## Hf3SnSe8 [P2/m]
rVV10 results
unit cell volume (Z = 1): 315.4 Å³

## cubic LaZrRh₂ [Pm3̄m]
r2SCAN+rVV10 results
unit cell volume: 319.4 Å³
number of formula units Z: 4
volume per atom: 19.96 Å³

## tetragonal FeNiPt₆ [P4/mmm]
r²SCAN results
unit-cell volume (Z = 1): 115.8 Å³

## trigonal BaRhSiO₆ [P312]
PBEsol results
remark: doubtful
conventional cell volume (Z = 1): 121.8 Å³

## rhombohedral KNaNb₂O₆ [R3m]
MACE-MPA-0 (machine-learned potential) results
volume of the unit cell (hexagonal axes): 403.2 Å³
number of atoms in the cell: 30
volume per atom: 13.44 Å³

## monoclinic CaMgLaWO₆ [Cm]
r²SCAN results
unit-cell volume (Z = 2): 268.7 Å³
volume per atom: 13.43 Å³

## tetragonal Cu₂SCl [P4̄m2]
r²SCAN results
unit-cell volume (Z = 1): 74.08 Å³
volume per atom: 18.52 Å³

## orthorhombic Sc₂Pt₅Ga [Pbam]
r²SCAN results
cell volume: 253.3 Å³
number of formula units Z: 2